Calculated properties

Rb3Mg2MnCl9 in P-3m1, #164 / r2SCAN+U+rVV10 / VB1–VB2 splitting in the spin channel of the VBM: 0.06 eV
MnFe in P4/mmm, #123 / TM (remark: doubtful) / ΔE_mix vs. Fm-3m Fe and Fm-3m Mn: -29.42 meV/atom
Ba2EuWO6 in R-3 / r2SCAN meta-GGA / saturation magnetization: 0.52 T / spin polarization P at the Fermi energy: 100 %
NiCu3Ag2 in P-3m1, #164, +2% axial strain in the [0001] direction / r2SCAN+SOC / DOS within ~0.2 eV of E_F: 0.450 states/eV per atom / elastic strain energy: 2.944 meV/atom / uniaxial normal stress (compression negative): 3.194 GPa
SrPbSe2 in R-3m, #166, (11-20) slab, 8.7 Å thin film / DFT-LDA / surface ionization potential: 4.52 eV
BaCeCl5 in C2/c, #15 / r2SCAN+U / cell volume per atom: 27.4 A^3/atom
MgZrPd2 in P4/mmm, #123 / r2SCAN meta-GGA / cell volume per atom: 17.4 A^3/atom
Pd2PtAg5 in Immm / r2SCAN meta-GGA / density of states at the Fermi level with spin-orbit coupling: 0.36 per eV per atom
Mg5Ag4Ge in P4/mmm, #123 / r2SCAN meta-GGA / Re ε_r at 633 nm wavelength: -21 / absorptive part ε_2 of the complex permittivity for 633 nm light: 19
YbSiO3 in C2/c, #15 / r2SCAN meta-GGA / shear elastic modulus: 48 GPa / Young modulus: 123 GPa
CaTa3ON5 in P3_1, #144 / HSE06 hybrid DFT / computed E_gap: 3.12 eV
V2Sn3S7Se3 in P3m1, #156 / r2SCAN+D3(BJ) / lowest zone-centre optic mode frequency (negative when imaginary): -230.8 cm-1
Ca3AsBr2Cl in P4/mmm / r2SCAN+rVV10 / electron effective mass m*: 0.47 m_e
Al4SbAs3 in P-43m, holes / r2SCAN + SOC (remark: The undoped crystal's own electrons and holes change the coefficient by 10 μV/K or more up to 10¹⁸ per cm³ at 900 K, and the second set's often at heavier doping and lower temperature too. Those values hang on the gap, and on giving electrons and holes the same relaxation time. r2SCAN usually makes a gap too narrow. HSE06 gives these bands a gap of 1.21 eV) / maximum power factor per unit relaxation time (PF/τ) for Seebeck magnitudes ≥ 100 μV/K at room temperature: 7.0 ×10¹⁰ W/(m K² s) / maximum power factor per unit relaxation time (PF/τ) for Seebeck magnitudes ≥ 100 μV/K at 600 K: 29 ×10¹⁰ W/(m K² s)
Zr3BrCl7 in P3m1, #156 / r2SCAN+rVV10 / average QTAIM atomic volume of Zr: 14.1 Å³ / average QTAIM atomic volume of Br: 30.3 Å³ / average QTAIM atomic volume of Cl: 29.1 Å³
Ca4Ag2Au in R-3m / r2SCAN meta-GGA / incompressibility: 34 GPa
W3B in Cmcm / r2SCAN meta-GGA / shortest W–B bond length: 2.30 Å
C4H4AgN3O2 in Pca2_1, #29 / HSE06 hybrid DFT / computed lowest direct bandgap: 5.21 eV / computed SOC-corrected band gap: 5.14 eV
SbBO4 in I41/amd / r2SCAN meta-GGA / position of the strongest infrared absorption band: 807 cm-1 / intensity of the strongest IR band: 2377 km/mol / total integrated IR intensity: 6206 km/mol / largest ω_LO among the polar modes: 1148 cm-1
interface between Os (0001) and β-silicon nitride-structured Si3N4 (10−10) / r2SCAN+rVV10 (remark: this method failed its lab check) / work of separation: 2.49 J/m² / adhesion work (no more than twice the surface energy of the metal): 2.49 J/m² / Young's contact angle: 108 °
TlCuHfSe3 in Cmcm, #63 / HSE06 + SOC / undoped Seebeck coefficient at 600 K in the density-of-states scattering model: 666 uV/K / undoped Seebeck coefficient at 900 K in the density-of-states scattering model: 464 uV/K
CoAgCu2 in Pmm2, #25 / SevenNet-0 (machine-learned potential) / cell volume per atom: 13.1 A^3/atom
CaCu3Ga2Nb2O12 in Pn-3 / r2SCAN meta-GGA / VB1–VB2 splitting in the spin channel of the VBM: 0.00 eV
V6FeIr in Amm2, #38 / r2SCAN meta-GGA / V 3d orbital occupancy per atom: 4.0 / E_F-referenced center of mass of the occupied V 3d partial DOS: -1.77 eV / Fe 3d orbital occupancy per atom: 6.8 / E_F-referenced center of mass of the occupied Fe 3d partial DOS: -2.46 eV / Ir 5d orbital occupancy per atom: 7.8 / E_F-referenced center of mass of the occupied Ir 5d partial DOS: -4.28 eV
CaPa2MoO8 in Cmmm, #65 / r2SCAN meta-GGA / site-resolved magnetic moment (Pa): 0.06 Bohr magnetons / site-resolved magnetic moment (Mo): 1.05 Bohr magnetons
Mg4B6O12S in I-43m, #217 / r2SCAN shifted to the HSE06 gap / refractive index n (λ → ∞): 1.67 / high-frequency dielectric constant: 2.80 / index of refraction n for 589 nm light: 1.69 / V-number: 68 / threshold energy for direct absorption of 1 per micrometer: 7.31 eV / computed absorption onset energy minus bandgap: 0.02 eV
TlSb4F13 in I-4, holes / r2SCAN + SOC (remark: The holes are so heavy that they may hop rather than move in bands, which the calculation assumes) / Seebeck coefficient at room temperature and a carrier concentration of 1e+18 cm⁻³: 715 uV/K / Seebeck coefficient at room temperature and a carrier concentration of 1e+19 cm⁻³: 517 uV/K / Seebeck coefficient at room temperature and a carrier concentration of 1e+20 cm⁻³: 320 uV/K / Seebeck coefficient at room temperature and a carrier concentration of 1e+21 cm⁻³: 127 uV/K
ScGa3Al2 in P-3m1 / r2SCAN meta-GGA / incompressibility: 81 GPa
CaRu2PN in Cmcm, #63 / HSE06 hybrid DFT / computed E_gap: 0.00 eV
K3Mo2Cl9 in P63/m / r2SCAN+U+rVV10 shifted to the HSE06 gap / refractive index n (λ → ∞): 1.84 / high-frequency dielectric constant: 3.40 / index of refraction n for 589 nm light: 1.89 / zero-frequency electronic birefringence Δn(0): 0.031 / optical anisotropy Δn (589 nm): 0.038 / V-number: 23
Ag2CrBr6 in P-1, #2 / r2SCAN+U+rVV10 / density of electronic states at ε_F: 0.38 per eV per atom
TlCuCrCl6 in C2 / r2SCAN+U+rVV10 / distance to the convex hull: 54 meV/atom / ρ: 3.82 g/cm^3 / E_form (SOC): -1.082 eV atom⁻¹